At the r²SCAN+rVV10 level, Y₄GaTe₂S [#10] shows a CIELAB lightness of 62, a CIELAB a* (+ red, − green) of 2, a b* (CIELAB color) of 3 and a chroma (C*_ab) of 3.

According to SevenNet-0 (machine-learned potential), Co₅Ni₃ [#65] has an atomic volume of 10.8 Å³/atom.